{"compound": "A7 P", "space_group": "R-3m, #166", "method": "r2SCAN+rVV10", "total magnetic moment per atom [μB per atom]": 0.00}